Simulation summary

With LDA, we obtain for C₅FeO₅ (C2/c, monoclinic) (under 6 GPa) (remark: doubtful) a hole eff. mass (directional harmonic avg.) of 3.238 m_e. With r²SCAN, we obtain for TaRb₂SBr₅ (I4mm, tetragonal) (remark: doubtful) a hole eff. mass (directional harmonic avg.) of 1.302 m_e. Calculations on Al5As4Sb (I-4) with MS2 yield a hole eff. mass (directional harmonic avg.) of 0.278 m_e. Calculations on lithium indium sulfide (I4₁/amd, tetragonal) with LDA (remark: doubtful) yield a hole eff. mass (directional harmonic avg.) of 0.651 m_e.